| crystal | symmetry | system | theory | remark | result |
|---|---|---|---|---|---|
| SrLaAg2Ga2 | P-3m1 | +2.4% uniaxial strain along [11-20] | vdW-DF-C09 | doubtful | strain energy E_s 3.202 meV/atom |
| wolframite-type ScTaO₄ | - | -2% strain applied along the [100] axis | r2SCAN+D3(BJ) | - | strain energy E_s 2.378 meV/atom; stress along the uniaxial loading direction (positive for tension) -3.220 GPa |
| Ti₂W₅ | Fmmm, #69 | -0.75% (001) biaxial strain | EAM (force field) | - | strain energy E_s 2.689 meV/atom; mean biaxial stress (tension positive) -3.560 GPa |
| AcRhH₆ | R3̄m, #166 | -3% (0001) biaxial strain | PBEsol | - | strain energy E_s 8.270 meV/atom; mean biaxial stress (tension positive) -4.715 GPa |
| CrS | P6₃/mmc, #194 | +2.4% (0001) biaxial strain, out-of-plane dimension fixed | MACE-MPA-0 (machine-learned potential) | doubtful: it relaxed to a cell whose proportions differ from the given one's by over 8% | strain energy E_s 7.795 meV/atom; mean biaxial stress (tension positive) 3.252 GPa |
| RbAlPH | P6₃mc, #186 | -3% (0001) biaxial strain | rev-vdW-DF2 | - | strain energy E_s 13.70 meV/atom; mean biaxial stress (tension positive) -3.481 GPa |
| TaAs | I4₁md, #109 | +2% uniaxial deformation along [100], cell otherwise fixed | r2SCAN | - | strain energy E_s 6.055 meV/atom; stress along the uniaxial loading direction (positive for tension) 5.499 GPa |
| NaCdI₃ | R3̄, #148 | +1% (0001) biaxial strain | PET-OMat-S (machine-learned potential) | - | strain energy E_s 0.676 meV/atom; mean biaxial stress (tension positive) 0.283 GPa |
| Cu₂CdSnTe₄ | I4̄2m, #121 | +0.8% strain applied along the [001] axis | MACE-MPA-0 (machine-learned potential) | - | strain energy E_s 0.162 meV/atom; stress along the uniaxial loading direction (positive for tension) 0.211 GPa |
| Y₂Cu₂In | P4/mbm, #127 | +2.4% strain applied along the [110] axis | r2SCAN | doubtful | strain energy E_s 2.862 meV/atom |
| YSc₂In₂N₅ | Cm, #8 | +3% (001) biaxial strain | PBEsol | - | strain energy E_s 22.25 meV/atom; mean biaxial stress (tension positive) 8.931 GPa |
| Ca2MnO3 | Immm | +1.2% uniaxial strain along [010] | PET-OMat-S (machine-learned potential) | - | strain energy E_s 0.879 meV/atom; stress along the uniaxial loading direction (positive for tension) 1.792 GPa |
| LaIrAs | I41md | -4.5% uniaxial strain along [100], other dimensions held | r2SCAN | - | strain energy E_s 23.28 meV/atom; stress along the uniaxial loading direction (positive for tension) -7.855 GPa |
| BiSeI | P21/m | -1% biaxial strain in the (100) plane | rev-vdW-DF2 | - | strain energy E_s 0.898 meV/atom; mean biaxial stress (tension positive) -0.398 GPa |
| TiHf₂NbO₈ | Cm, #8 | +2.4% uniaxial deformation along [001], cell otherwise fixed | r2SCAN | - | strain energy E_s 7.427 meV/atom; stress along the uniaxial loading direction (positive for tension) 7.693 GPa |
| Ti₁₀CdIn | C2/m, #12 | -2% strain applied along the [100] axis | PET-OMAD-S (machine-learned potential) | doubtful: it relaxed to a cell whose proportions differ from the given one's by over 8% | strain energy E_s 0.605 meV/atom; stress along the uniaxial loading direction (positive for tension) -0.576 GPa |
| WZ GaAs | - | +1.5% (112̄0) biaxial strain | bond-order (force field) | - | strain energy E_s 4.591 meV/atom; mean biaxial stress (tension positive) 2.127 GPa |
| LaFCl₂ | P6₃/mmc, #194 | +1.6% (0001) biaxial strain | rev-vdW-DF2 | - | strain energy E_s 5.654 meV/atom; mean biaxial stress (tension positive) 2.315 GPa |
| cubic antiperovskite Ba₃SnO | - | +1.2% (110) biaxial strain | PBE0-1/3 | - | strain energy E_s 3.049 meV/atom; mean biaxial stress (tension positive) 1.163 GPa |
| CuHg₂GaSe₄ | I4̄, #82 | +0.75% shear deformation between [110] and [001] | SevenNet-0 (machine-learned potential) | - | strain energy E_s 0.088 meV/atom; τ 0.143 GPa |
| InSnF₅ | Immm, #71 | -0.75% (001) biaxial strain | r2SCAN | - | strain energy E_s 0.760 meV/atom; mean biaxial stress (tension positive) -0.809 GPa |
| ordered Sc₀.₂₅Al₀.₇₅N | Pm, #6 | +1% (100) biaxial strain | PET-OMat-S+D3(BJ) (machine-learned potential) | - | strain energy E_s 2.193 meV/atom; mean biaxial stress (tension positive) 3.054 GPa |
| KTlI2 | R3m | +3% uniaxial strain along [11-20] | PBEsol | - | strain energy E_s 1.109 meV/atom; stress along the uniaxial loading direction (positive for tension) 0.280 GPa |
| wurtzite CdS | P6₃mc, #186 | +1.5% (112̄0) biaxial strain | MACE-MPA-0 (machine-learned potential) | - | strain energy E_s 2.686 meV/atom; mean biaxial stress (tension positive) 1.111 GPa |